Computed values

Compound & Space group & Case & Theory & Result \\
\hline
tetragonal Ga₂VNb₅ & #115 & - & DFT-r2SCAN & E_form -0.2 eV atom⁻¹ \\
Li2PbO3 & C2/c & - & DFT-HSE06 & calculated VBM–CBM gap 3.1 eV \\
Zr3Ni4Sb2As2 & I-42m & at 300 K & DFT-r2SCAN & phonon thermal conductivity (κ_ph) 6.9 W/(m K); isotopically pure lattice thermal conductivity 7.1 W/(m K); lattice thermal conductivity at a grain size of 100 nm 4.4 W/(m K); lattice thermal diffusivity (D_lat) 3.4 mm²/s; heat capacity at constant volume (C_v) 2.07 MJ/(m³ K); heat-capacity-weighted phonon–phonon linewidth in per cent of frequency 0.68 \\
BiNiTaO6 & P42nm & - & r2SCAN+U & energy separation to the next valence band of the same spin 0.00 eV \\
orthorhombic LaP₆N₁₂H₄ & #39 & - & DFT-r2SCAN & saturation magnetization 0.047 T \\
monoclinic CrLaO₄Cl & #12 & - & DFT-r2SCAN & electron effective mass m* 3.60 m0 \\
P3221 SiO2(10-10) on Pcca BiGaO3(010) & - & - & r2SCAN+rVV10 with HSE06 band edges & VBM of the film relative to the substrate -1.64 eV; CBM of the film relative to the substrate 3.29 eV \\
SrMg2Pt2 & I4/mmm & - & DFT-r2SCAN & R at λ = 450 nm 50 %; R at λ = 550 nm 52 %; R at λ = 633 nm 46 %; R at λ = 650 nm 45 % \\